DFT results

* CsTlMn2Br6 in C2/c, #15: r²SCAN+U+rVV10 E_hull 96 meV/atom, density ρ 4.37 g cm⁻³, formation energy E_f calculated with spin–orbit coupling (SOC) -1.285 eV/atom
* NaUBrCl4 in C2/m: r²SCAN+U E_hull 40 meV/atom, density ρ 3.16 g cm⁻³
* Sr2BiInSe5 in Cmc21, #36: r²SCAN+rVV10 E_hull 0.0 meV/atom, E_coh per atom 3.90 eV/atom, density ρ 5.87 g cm⁻³, formation energy E_f calculated with spin–orbit coupling (SOC) -1.359 eV/atom
* Cu3Fe4V6O24 in P1, #1: r²SCAN+U E_hull 0.0 meV/atom, density ρ 3.99 g cm⁻³; vs lab value: Cu3Fe4V6O24 (lyonsite, Pnma): density 4.215 g/cm³ (single crystal, calculated from X-ray cell)
* Sr2AlUO6 in Fm-3m, #225: r²SCAN+U E_hull 25 meV/atom, density ρ 6.75 g cm⁻³
* AgAsS3 in Pnma, #62: r²SCAN+rVV10 E_hull 133 meV/atom, E_coh per atom 3.10 eV/atom, density ρ 3.81 g cm⁻³
* C13H21NO3 in P21, #4: r²SCAN+rVV10 E_hull 122 meV/atom, E_coh per atom 4.55 eV/atom, density ρ 1.28 g cm⁻³
* Ba2InCrTe5 in Cmc21, #36: r²SCAN+rVV10 E_hull 62 meV/atom, E_coh per atom 3.74 eV/atom, density ρ 5.80 g cm⁻³, formation energy E_f calculated with spin–orbit coupling (SOC) -1.136 eV/atom
* TlBO2 (thallium(I) metaborate) in P41, #76: r2SCAN meta-GGA E_hull 0.0 meV/atom, E_coh per atom 5.46 eV/atom, density ρ 6.35 g cm⁻³, formation energy E_f calculated with spin–orbit coupling (SOC) -1.929 eV/atom
* K4Na2TeO6 in P21/c, #14: r2SCAN meta-GGA E_hull 0.0 meV/atom, E_coh per atom 3.51 eV/atom, density ρ 3.54 g cm⁻³, formation energy E_f calculated with spin–orbit coupling (SOC) -1.592 eV/atom
* alpha-Na2PtO3: r2SCAN meta-GGA E_hull 6 meV/atom, E_coh per atom 4.06 eV/atom, density ρ 7.16 g cm⁻³, formation energy E_f calculated with spin–orbit coupling (SOC) -1.345 eV/atom
* RbHgNpTe3 in Cmcm, #63: r²SCAN+rVV10 E_hull 0.0 meV/atom, E_coh per atom 3.36 eV/atom, density ρ 6.97 g cm⁻³, formation energy E_f calculated with spin–orbit coupling (SOC) -0.996 eV/atom